DFT results

crystal  symmetry  case  method  remark  defect–defect interaction energy (negative if attractive) [eV]
In2Ga13Al9N15P9  Cm, no. 8  pair in the middle configuration  r²SCAN+SOC  doubtful: it includes the strain energy of another functional's geometry  -1.575
In2Ta2CO7  P1  far pair  HSE06  doubtful: the reference from which the result counts may be unsound  -0.818
Ca2La2Ag8Si7Ge  I4/mmm, no. 139  close dopant pair  HISS  doubtful: it includes the strain energy of another functional's geometry  -0.023
Ti8Al7Ge  Imma, no. 74  far configuration  PET-MAD-S 1.6 (machine-learned potential)  -  0.041